DFT results

Crystal  Space group  Method  Cv (T = 50 K) [J/(mol K)]  Cv (T = 100 K) [J/(mol K)]  Cv (T = 200 K) [J/(mol K)]  Cv (T = 298 K) [J/(mol K)]  Cv (T = 600 K) [J/(mol K)]  Cv (T = 1000 K) [J/(mol K)]
Sr₃PtO₆  #148  DFT (r2SCAN)  42  100  173  207  237  245
InWO₄  #14  r²SCAN+U  18.0  48.6  91.8  115.2  138.6  145.8
ZnBeTe2  Pmn21  r²SCAN+rVV10  32.4  58.8  81.2  89.6  96.8  98.8
orthorhombic Ca₃AsN  -  DFT (r2SCAN)  30.5  67.0  100.0  112.0  121.0  123.5
CuMg2Co3O8  R3m  r²SCAN+U  15  64  176  245  318  337
Cu6MnTaSe8  F-43m  DFT (r2SCAN)  136  267  355  378  394  397
BaV2SiO8  P-3  DFT (r2SCAN)  37  88  164  209  266  287
TlAgZnF₆  #163  DFT (r2SCAN)  63.0  118.8  178.2  200.7  217.8  222.3
AgSc₅Te₈  #216  r²SCAN+rVV10  154  258  321  336  346  349
K3NdAs2S8  C2/c  r²SCAN+rVV10  115  210  291  319  342  346
CrRhGeO₆  #102  r²SCAN+U  9.0  43.2  113.4  156.6  203.4  216.0
Rb₂LiVS₄  #70  r²SCAN+rVV10  69.6  114.4  158.4  176.8  192.8  196.8